DFT results

formula & space group & method & result \\
\hline
K2CdZnF6 & Fm-3m & optB88-vdW & cell volume V 617.1 Å³; number of formula units Z 4 \\
cubic LuZrNi4 & F-43m, No. 216 & r²SCAN & volume of the conventional unit cell 336.5 Å³; number of formula units Z 4 \\
tetragonal MoRh4Zn3 & P4/mmm, No. 123 & r²SCAN & volume of the conventional unit cell (Z = 1) 109.5 Å³ \\
tetragonal SnGeO4 & I4_1md, No. 109 & PET-MAD-S 1.6 (machine-learned potential) & unit cell volume 257.4 Å³; number of formula units Z 4; volume per atom 10.72 Å³ \\